Calculated properties

## CaDyIr2Al [C2]
DFT-r2SCAN results
remark: another spin order may be lower
magnetic moment per formula unit: 4.96 μB

## CrGa [No. 227]
DFT-HSE06 results
magnetic moment per formula unit: 0.00 μB

## Na₂Ti₄Nb₄VN₁₁ [No. 166]
DFT (LDA) results
remark: the magnetic order is undecided
magnetic moment per formula unit: 0.00 μB

## SrFe₂SnO₆ [No. 123]
DFT-PBE results
remark: another spin order may be lower
magnetic moment per formula unit: 6.78 μB

## Mn₅Al₂C₃ [No. 166]
DFT-r2SCAN results
remark: another spin order may be lower
magnetic moment per formula unit: 11.80 μB

## LiLa2MoO6 [P21/c]
r²SCAN+U results
magnetic moment per formula unit: 1.0 μB

## CaMgRh3Si [R-3m]
DFT-r2SCAN results
magnetic moment per formula unit: 0.00 μB

## CoRu8 [I4/mmm]
DFT-r2SCAN results
remark: the magnetic order is undecided
magnetic moment per formula unit: 2.21 μB

## TiCoAs [Pnma]
DFT-r2SCAN results
magnetic moment per formula unit: 0.00 μB

## KPdSn [No. 11]
DFT-r2SCAN results
magnetic moment per formula unit: 0.00 μB

## TiTaFeCo [No. 216]
DFT-PBEsol results
remark: another spin order may be lower
magnetic moment per formula unit: 1.71 μB

## wurtzite MnTe [No. 186]
DFT (LDA) results
remark: not the ground state
magnetic moment per formula unit: 4.88 μB

## CaAl₂GeO₆ [No. 14]
DFT-r2SCAN results
magnetic moment per formula unit: 0.00 μB

## CrTi₂NbN₄ [No. 10]
DFT-HSE06 results
remark: another spin order may be lower
magnetic moment per formula unit: 2.12 μB

## Fe₅Al₂ [No. 166]
DFT (LDA) results
magnetic moment per formula unit: 9.42 μB

## MnRh₂S₄ [No. 227]
MS2 results
magnetic moment per formula unit: 0.00 μB

## KLa4In2N3 [R-3m]
DFT-PBEsol results
magnetic moment per formula unit: 0.00 μB

## Zn₂As₂O₇ [No. 15]
DFT-r2SCAN results
magnetic moment per formula unit: 0.00 μB

## Ag2FeO3 [C2]
DFT-r2SCAN results
magnetic moment per formula unit: 4.00 μB

## NbPtSi [No. 62]
DFT-r2SCAN results
magnetic moment per formula unit: 0.00 μB

## La₄Mn₂PdPtO₁₂ [No. 2]
r²SCAN+U results
magnetic moment per formula unit: 0.00 μB

## Co₃Al [No. 123]
DFT-PBEsol results
magnetic moment per formula unit: 3.86 μB

## Ge₂Se₃ [No. 162]
vdW-DF-cx results
magnetic moment per formula unit: 0.00 μB

## MnAu [No. 166]
LDA (VWN) results
remark: not the ground state
magnetic moment per formula unit: 3.87 μB